Computed values

Within r²SCAN+rVV10, Fm-3m Co2FeSi(110) on F-43m GaP(110) is found to have a closest atomic contact across the interface of 2.25 Å and a dipole potential step across the interface of 0.91 eV.
Within r²SCAN+rVV10, Fm-3m Ag(111) deposited on I-42m Zr3GeO8(001), fit 2 is found to have a closest atomic contact across the interface of 2.40 Å and a dipole potential step across the interface of 0.128 eV.
P-62m Pd2Si(0001) deposited on P4_2/mnm GeO2(110) was studied in r²SCAN+rVV10, where its closest atomic contact across the interface equals 1.78 Å and its dipole potential step across the interface equals -1.23 eV.
Pm-3m Ni3Ge(110) deposited on C2/c YNbO4(010) was studied in r²SCAN+rVV10, where its closest atomic contact across the interface equals 1.86 Å and its dipole potential step across the interface equals 0.207 eV.
Within r²SCAN+rVV10, P4/mbm Ta3B2(100) deposited on F-43m ZnTe(110) is found to have a closest atomic contact across the interface of 2.08 Å and a dipole potential step across the interface of 0.17 eV.
Within r²SCAN+rVV10, P6_3/mmc Pr(0001) deposited on P-3m1 La2O3(0001) is found to have a closest atomic contact across the interface of 2.37 Å and a dipole potential step across the interface of 1.31 eV.
Within r²SCAN+rVV10, P-3m1 Ta2C(01-11) deposited on F-43m InAs(110) is found to have a closest atomic contact across the interface of 2.56 Å and a dipole potential step across the interface of 0.10 eV.
Cmmm Nb5B6(010) deposited on P4/nmm LaSF(001) was studied in r²SCAN+rVV10, where its closest atomic contact across the interface equals 2.46 Å and its dipole potential step across the interface equals -0.40 eV.